Computed values

r2SCAN with HSE06's shift gives Se0.56Sb0.44 glass (remark: a learned potential made the glass) a refractive index at 1550 nm of 3.489.
r2SCAN with HSE06's shift gives Sb0.55Se0.32In0.13 glass (remark: a learned potential made the glass) a refractive index at 1550 nm of 5.170.
r2SCAN with HSE06's shift predicts that Te0.7Sb0.16Se0.14 glass (remark: a learned potential made the glass) has a refractive index at 1550 nm of 4.652.
r2SCAN with HSE06's shift predicts that Te0.48Ge0.37Se0.15 glass (remark: a learned potential made the glass) has a refractive index at 1550 nm of 4.229.
r2SCAN with HSE06's shift gives S0.45Sb0.2Ge0.19Te0.16 glass (remark: a learned potential made the glass) a refractive index at 1550 nm of 2.862.